Calculated properties

With r2SCAN+rVV10, we obtain for the Ag (111)/BaO-ended cubic perovskite-structured BaZrO3 (001) interface an interfacial distance of 2.86 Å.

Calculations on the Li (110)/ζ-Fe2N-structured Mo2C (101) interface with r2SCAN+rVV10 yield an interfacial distance of 1.59 Å.

Calculations on the Bi (0001)/GeO2 (100) (rutile type) interface with r2SCAN+rVV10 yield an interfacial distance of 2.80 Å.

With r2SCAN+rVV10, we obtain for the Bi (0001)/Al2O3 (01−12) (corundum type) interface an interfacial distance of 2.76 Å.